DFT results

Formula  Space group  Case  Theory  Result
K2CdSnS4  C2, no. 5  +1.6% uniaxial strain along [010]  DFT (PBEsol)  wavenumber of the lowest-lying optical phonon at the Brillouin zone centre (negative if imaginary) 55.51 cm^-1; direction-averaged optical dielectric constant 4.674; mean long-wavelength refractive index 2.162
cubic scandium oxide  -  Si_{Sc}-F_{O} associate  HSE06 hybrid DFT  spin magnetic moment in the +2 charge state 0 μ_B; spin magnetic moment in the 0 charge state 0 μ_B; spin magnetic moment in the -2 charge state 0 μ_B